Simulation summary

N substituting for Si at the C49-TiSi2(021)/Si(110) interface, 1.19×10¹⁴ cm⁻² by HSE06 (remark: another sort of site lies lower; the contact is strongly strained; a lone dopant may differ; an idealized interface; the same calculation in r2SCAN failed its lab check) → energy relative to the main interface site (in place of Si, in the third atomic layer of Si) 1.78 eV, energy relative to the main interface site (in place of Si, in the first atomic layer of Si) -0.04 eV, energy relative to the main interface site (as an interstitial, in the interface) -0.80 eV, energy relative to the main interface site (in place of Si, in the interior of C49-TiSi2) 2.08 eV